r²SCAN run on SrCuF4 (space group No. 140) finished: maximum local magnetic moment = 0.76 μ_B, magnetization = 0.00 T, energy gain of the FM state over the most stable alternative spin configuration = -1 meV per magnetic atom
rev-vdW-DF2 run on Sr4Sm4Ga3AlO16 (space group No. 8) finished: mean atomic volume = 12.8 Å3/atom
r²SCAN run on Sr3Ca2Ag4 (space group No. 12) finished: reflectivity (450 nm) = 64 %, reflectivity (550 nm) = 66 %, reflectivity (633 nm) = 69 %, reflectivity (650 nm) = 70 %
GGA-PBEsol run on GaBNP (space group P3m1), -2.4% biaxial strain in the (0001) plane (remark: without LO-TO splitting) finished: highest optical phonon frequency at Γ = 911 cm^-1
r²SCAN run on Ba2MgIr2Ga (space group No. 72) finished: shear modulus G = 17.9 GPa, Young modulus = 46.2 GPa, transverse contraction ratio = 0.29, D_calc = 8.25 g cm⁻³, bulk modulus B = 34.5 GPa, Ranganathan–Ostoja-Starzewski anisotropy index = 2.5
r²SCAN run on LaPdZn3 (space group No. 63) finished: elastic constant C44 = 27.7 GPa, elastic constant C55 = 45.7 GPa, elastic constant C66 = 29.5 GPa
r²SCAN run on CaAg6Sn6 (space group Immm) finished: mean atomic volume = 22.2 Å3/atom
PBEsol+DMFT run on NaTiSe2 (space group No. 119) finished: largest lasting magnetic moment of any d shell in the paramagnetic regime = 0.553 μ_B, largest instantaneous d-shell magnetic moment = 1.593 μ_B, quasi-particle mass in units of the bare band mass = 1.530